DFT results

When the 193Ir Mössbauer spectrum of BaFeIrO6 (P312) is calculated with r²SCAN, the Ir isomer shift δ (vs. Ir metal) is 1.15 mm/s.

We ran r²SCAN on the 193Ir Mössbauer spectrum of Mg2Ir2Sn (C2/c) and found that its Ir isomer shift δ (vs. Ir metal) is 0.98 mm/s.

We ran r²SCAN on the 193Ir Mössbauer spectrum of CaRuIrGa2 (P4/nmm) and found that its Ir isomer shift δ (vs. Ir metal) is 1.25 mm/s.

We ran r²SCAN on the 193Ir Mössbauer spectrum of Sm5Ir2 (C2/c) and found that its Ir isomer shift δ (vs. Ir metal) is 2.66 mm/s.

When the 193Ir Mössbauer spectrum of BaAgIrF6 (P312) is calculated with r²SCAN, the Ir isomer shift δ (vs. Ir metal) is -3.16 mm/s.

We ran r²SCAN on the 193Ir Mössbauer spectrum of Gd2IrO6 (P2_12_12_1) and found that its Ir isomer shift δ (vs. Ir metal) is 0.88 mm/s.

We ran r²SCAN on the 193Ir Mössbauer spectrum of MgIrGa4 (Pmma) and found that its Ir isomer shift δ (vs. Ir metal) is 0.23 mm/s.

We ran r²SCAN on the 193Ir Mössbauer spectrum of BaIr6Al12 (R-3m) and found that its Ir isomer shift δ (vs. Ir metal) is 0.71 mm/s.

When the 193Ir Mössbauer spectrum of NbVIrPt (Pmmm) is calculated with r²SCAN, the Ir isomer shift δ (vs. Ir metal) is 0.99 mm/s.

When the 193Ir Mössbauer spectrum of Mn2Ir (Pnma) is calculated with r²SCAN, the Ir isomer shift δ (vs. Ir metal) is 0.83 mm/s.

We ran r²SCAN on the 193Ir Mössbauer spectrum of Ca2IrZn3Ga4 (P-4m2) and found that its Ir isomer shift δ (vs. Ir metal) is 0.28 mm/s.

When the 193Ir Mössbauer spectrum of MgIrSi2 (Cmcm) is calculated with r²SCAN, the Ir isomer shift δ (vs. Ir metal) is 0.95 mm/s.

When the 193Ir Mössbauer spectrum of MnIrP (Pnma) is calculated with r²SCAN, the Ir isomer shift δ (vs. Ir metal) is -0.45 mm/s.

When the 193Ir Mössbauer spectrum of MnIrCuGa (F-43m) is calculated with r²SCAN, the Ir isomer shift δ (vs. Ir metal) is 0.51 mm/s.

When the 193Ir Mössbauer spectrum of Y2Zr3Ir2 (C2/m) is calculated with r²SCAN, the Ir isomer shift δ (vs. Ir metal) is 2.74 mm/s.

When the 193Ir Mössbauer spectrum of IrAgIn4 (I4/mcm) is calculated with r²SCAN, the Ir isomer shift δ (vs. Ir metal) is -0.87 mm/s.

When the 193Ir Mössbauer spectrum of ZrCoIrIn (F-43m) is calculated with r²SCAN, the Ir isomer shift δ (vs. Ir metal) is 0.53 mm/s.

We ran r²SCAN on the 193Ir Mössbauer spectrum of Mg3Ir (P63/mmc) and found that its Ir isomer shift δ (vs. Ir metal) is 1.05 mm/s.

We ran r²SCAN on the 193Ir Mössbauer spectrum of ScNiIrSi3 (I4/mmm) and found that its Ir isomer shift δ (vs. Ir metal) is 0.16 mm/s.

We ran r²SCAN on the 193Ir Mössbauer spectrum of LaNiIrGe2 (P4/nmm) and found that its Ir isomer shift δ (vs. Ir metal) is -0.47 mm/s.

We ran r²SCAN on the 193Ir Mössbauer spectrum of CoIrPt (I4mm) and found that its Ir isomer shift δ (vs. Ir metal) is 0.14 mm/s.

When the 193Ir Mössbauer spectrum of Zr5Co2Ir (I4/mcm) is calculated with r²SCAN, the Ir isomer shift δ (vs. Ir metal) is 2.47 mm/s.

We ran r²SCAN on the 193Ir Mössbauer spectrum of V2IrAl (F-43m) and found that its Ir isomer shift δ (vs. Ir metal) is 0.90 mm/s and its ΔEQ(Ir) is 0.00 mm/s.

When the 193Ir Mössbauer spectrum of IrCuZn3 (C2/m) is calculated with r²SCAN, the Ir isomer shift δ (vs. Ir metal) is -0.83 mm/s.

We ran r²SCAN on the 193Ir Mössbauer spectrum of Fe5IrPt2 (I4/mmm) and found that its Ir isomer shift δ (vs. Ir metal) is 0.22 mm/s.

When the 193Ir Mössbauer spectrum of SrCa3Ir (C2/m) is calculated with r²SCAN, the Ir isomer shift δ (vs. Ir metal) is 2.40 mm/s.

We ran r²SCAN on the 193Ir Mössbauer spectrum of RhIrGa2 (P4/mmm) and found that its Ir isomer shift δ (vs. Ir metal) is -1.17 mm/s.

We ran r²SCAN on the 193Ir Mössbauer spectrum of Ru2IrGa4 (I4/mmm) and found that its Ir isomer shift δ (vs. Ir metal) is -0.75 mm/s.

When the 193Ir Mössbauer spectrum of La2Mg4IrAu (Amm2) is calculated with r²SCAN, the Ir isomer shift δ (vs. Ir metal) is 1.52 mm/s.

When the 193Ir Mössbauer spectrum of Fe3RhIr3 (P63/m) is calculated with r²SCAN, the Ir isomer shift δ (vs. Ir metal) is 0.50 mm/s.

When the 193Ir Mössbauer spectrum of Pd3IrTe8 (C2/m) is calculated with r2SCAN+rVV10, the Ir isomer shift δ (vs. Ir metal) is -0.64 mm/s.

When the 193Ir Mössbauer spectrum of Co7Ni2Ir (C2/m) is calculated with r²SCAN, the Ir isomer shift δ (vs. Ir metal) is 0.97 mm/s.